Computed values

face-centered cubic Ac(111) deposited on rhombohedral AlF₃(011̄2), fit 3 was studied in r2SCAN+rVV10, where its shortest nearest-neighbor distance across the interface equals 2.56 Å and its interface dipole (ID) equals -2.59 eV. cubic MgAl₂O₄(100) deposited on cubic ZnGa₂O₄(100), fit 2 was studied in r2SCAN+rVV10, where its shortest nearest-neighbor distance across the interface equals 1.90 Å. Within r2SCAN+rVV10, cubic HfRu(110) deposited on cubic PbSe(100) is found to have a shortest nearest-neighbor distance across the interface of 2.51 Å. tetragonal NbP(001) deposited on tetragonal SnF₄(001) was studied in r2SCAN+rVV10, where its shortest nearest-neighbor distance across the interface equals 2.06 Å and its interface dipole (ID) equals -2.36 eV. Fm-3m ScS(100) on F-43m ZnS(110) was studied in r2SCAN+rVV10, where its shortest nearest-neighbor distance across the interface equals 2.59 Å and its interface dipole (ID) equals -1.45 eV. hexagonal C(0001) deposited on rhombohedral CaPtF₆(011̄2) was studied in r2SCAN+rVV10, where its shortest nearest-neighbor distance across the interface equals 2.76 Å and its interface dipole (ID) equals -0.720 eV. Within r2SCAN+rVV10, R-3m PtTe(0001) on P42/mmc PtS(101) is found to have a shortest nearest-neighbor distance across the interface of 2.59 Å and an interface dipole (ID) of -0.48 eV. cubic BAs(110) deposited on trigonal SiO₂(101̄1), fit 2 was studied in r2SCAN+rVV10, where its shortest nearest-neighbor distance across the interface equals 1.41 Å. SiO₂(101) [I4̄2d] deposited on C54 RuAl₂(111) was studied in r2SCAN+rVV10, where its shortest nearest-neighbor distance across the interface equals 1.88 Å and its interface dipole (ID) equals -0.806 eV. R-3m PtCoO2(01-12) on P-4m2 AlInAs2(100) [zincblende (110)] was studied in r2SCAN+rVV10, where its shortest nearest-neighbor distance across the interface equals 1.87 Å and its interface dipole (ID) equals 0.81 eV. Within r2SCAN+rVV10, trigonal Ag₂F(101̄0) deposited on cubic GeTe(100) is found to have a shortest nearest-neighbor distance across the interface of 1.92 Å and an interface dipole (ID) of 0.507 eV. cubic GaAs(110) deposited on cubic PbTiO₃(110) was studied in r2SCAN+rVV10, where its shortest nearest-neighbor distance across the interface equals 1.92 Å and its interface dipole (ID) equals 1.45 eV. Within r2SCAN+rVV10, body-centered cubic Ta(111) deposited on rhombohedral RbDyS₂(0001) is found to have a shortest nearest-neighbor distance across the interface of 3.73 Å and an interface dipole (ID) of 2.12 eV. tetragonal Zr₉S₂(110) deposited on orthorhombic MoO₃(100) was studied in r2SCAN+rVV10, where its shortest nearest-neighbor distance across the interface equals 2.06 Å and its interface dipole (ID) equals -2.97 eV. Within r2SCAN+rVV10, P63/mmc NbSe2(0001) on I4/mcm CsN3(112) is found to have a shortest nearest-neighbor distance across the interface of 3.45 Å and an interface dipole (ID) of 1.02 eV. Within r2SCAN+rVV10, hexagonal YGa₂(0001) deposited on tetragonal Ba₂SnO₄(001), fit 2 is found to have a shortest nearest-neighbor distance across the interface of 1.95 Å and an interface dipole (ID) of 2.93 eV. hexagonal Hf(0001) deposited on h-YInO₃(112̄0) was studied in r2SCAN+rVV10, where its shortest nearest-neighbor distance across the interface equals 2.01 Å and its interface dipole (ID) equals 1.50 eV. Within r2SCAN+rVV10, tetragonal K₂HgO₂(001) deposited on cubic Si(100) is found to have a shortest nearest-neighbor distance across the interface of 1.58 Å and an interface dipole (ID) of -1.76 eV. Within r2SCAN+rVV10, cubic TaIr₃(100) deposited on cubic NaCl(100) is found to have a shortest nearest-neighbor distance across the interface of 2.73 Å and an interface dipole (ID) of 2.19 eV. tetragonal VNi₃(101) deposited on cubic AlAs(110), fit 2 was studied in r2SCAN+rVV10, where its shortest nearest-neighbor distance across the interface equals 2.28 Å and its interface dipole (ID) equals 0.115 eV. face-centered cubic Al(100) deposited on orthorhombic TaVO₅(100) was studied in r2SCAN+rVV10, where its shortest nearest-neighbor distance across the interface equals 1.83 Å and its interface dipole (ID) equals -1.63 eV. Within r2SCAN+rVV10, full-Heusler Co₂FeAl(111) deposited on orthorhombic TlF₃(101) is found to have a shortest nearest-neighbor distance across the interface of 1.66 Å and an interface dipole (ID) of -2.56 eV. hexagonal Nb₂AlC(101̄0) deposited on orthorhombic Ag₂GeS₃(100) was studied in r2SCAN+rVV10, where its shortest nearest-neighbor distance across the interface equals 2.28 Å and its interface dipole (ID) equals -0.90 eV. Within r2SCAN+rVV10, R3c BiAlO3(11-20) on P-4m2 CdZnTe2(100) [zincblende (110)] is found to have a shortest nearest-neighbor distance across the interface of 1.91 Å.